Computed values

TiAl [I4$_1$/amd]; LDA; volume of the unit cell (8 atoms): 123.9 Å³
PtAuBi$_2$ [R$\bar{3}$m]; PET-OMAD-S (machine-learned potential) (remark: doubtful: it relaxed to a cell whose proportions differ from the given one's by over 8%); volume of the unit cell (hexagonal axes, 12 atoms): 286.3 Å³
Hg$_2$SSe [R3m]; LDA; volume of the unit cell (hexagonal axes): 315.8 Å³; number of formula units Z: 3; volume per atom: 26.32 Å³
ScHf2N [Cmmm]; PET-MAD-S 1.6 (machine-learned potential); volume of the unit cell (8 atoms): 141.9 Å³
Hf$_2$MoPt [Fm$\bar{3}$m]; WC; volume of the unit cell (Z = 4): 280.8 Å³
antifluorite Mg2Ge [Fm-3m]; PBEsol; volume of the unit cell (Z = 4): 257.1 Å³
C$_{14}$H$_8$S$_2$ [P2$_1$/c]; LDA; volume of the unit cell: 479.6 Å³; number of formula units Z: 2
Cd₄SSeTe₂ [Cm]; Stillinger-Weber (force field); volume of the unit cell: 478.9 Å³; number of formula units Z: 2
HfZrO4 [P21/c]; LDA; volume of the unit cell: 147.5 Å³; number of atoms in the cell: 12
Co$_4$RuAl$_3$ [P4mm]; r2SCAN (remark: doubtful); volume of the unit cell: 98.77 Å³; number of formula units Z: 1; volume per atom: 12.35 Å³
ordered ZrI$_{1.25}$Br$_{0.75}$ [Cm]; HSEsol; volume of the unit cell: 699.4 Å³; number of atoms in the cell: 24; volume per atom: 29.14 Å³
Cd$_2$Hg$_4$Se$_3$S$_3$ [P1]; SOGGA11; volume of the unit cell (12 atoms): 364.1 Å³
SnSi$_2$Ge$_3$ [Cm]; PBEsol; volume of the unit cell: 283.9 Å³; number of formula units Z: 2; volume per atom: 23.66 Å³
LaTl5Te4 [C2/m]; PET-MAD-S 1.6 (machine-learned potential); volume of the unit cell: 772.3 Å³; number of atoms in the cell: 20
Mg2SSe [I-42d]; r2SCAN; volume of the unit cell: 390.7 Å³; number of formula units Z: 4
SrCe$_2$PN$_5$ [I4/mcm]; r2SCAN; volume of the unit cell: 481.7 Å³; number of atoms in the cell: 36
Mn$_2$FeIn [P4/mmm]; BEEF-vdW (remark: doubtful: it relaxed to a cell whose proportions differ from the given one's by over 8%); volume of the unit cell: 61.30 Å³; number of formula units Z: 1; volume per atom: 15.33 Å³
BAl$_4$AsSb$_4$ [R3m]; PBEsol; volume of the unit cell (hexagonal axes, Z = 3): 783.2 Å³
Ca$_4$Co$_3$O$_9$ [P1]; r²SCAN+U; volume of the unit cell: 180.6 Å³; number of atoms in the cell: 16
BaCdO$_2$ [P3$_1$21]; PET-OMat-S (machine-learned potential); volume of the unit cell (12 atoms): 246.8 Å³; volume per atom: 20.56 Å³
TiInO$_3$ [R3c]; LDA; volume of the unit cell (hexagonal axes, 30 atoms): 331.4 Å³
ZrVMoGa$_4$ [I$\bar{4}$m2]; r²SCAN-L; volume of the unit cell: 220.8 Å³; number of atoms in the cell: 14
La$_6$O$_8$(O$_2$) [C2/m]; r2SCAN; volume of the unit cell (Z = 2): 522.2 Å³
InGaAl₄P₆ [C222]; GFN1-xTB (tight binding); volume of the unit cell: 536.3 Å³; number of atoms in the cell: 24; volume per atom: 22.34 Å³